{"formula": "Mg3Hf5O13 (magnesium hafnium oxide)", "sg": "No. 2", "xc": "HSE06", "theoretical bandgap [eV]": 6.1}
{"formula": "Ba4Bi2O (barium bismuth oxide)", "sg": "No. 107", "xc": "HSE06", "theoretical bandgap [eV]": 1.1}
{"formula": "PbGa2S4", "sg": "Fddd", "xc": "HSE06", "theoretical bandgap [eV]": 3.2, "measured": "band gap = 2.67 eV (orthorhombic)"}
{"formula": "Sr2OsN4 (strontium osmium nitride)", "sg": "No. 11", "xc": "HSE06", "theoretical bandgap [eV]": 2.7}
{"formula": "BaSr2NiO4 (barium strontium nickel oxide)", "sg": "No. 15", "xc": "PBEsol+DMFT", "theoretical bandgap [eV]": 3.1}
{"formula": "AgNi2IO6", "sg": "No. 146", "case": "+2% biaxial strain parallel to (0001)", "xc": "HSE06", "remark": "not the ground state", "theoretical bandgap [eV]": 2.1}
{"formula": "intermetallic Y3NiPd2", "sg": "No. 123", "xc": "r²SCAN", "theoretical bandgap [eV]": 0.0}
{"formula": "intermetallic Sc2ZrZn5", "sg": "No. 38", "xc": "r²SCAN", "theoretical bandgap [eV]": 0.0}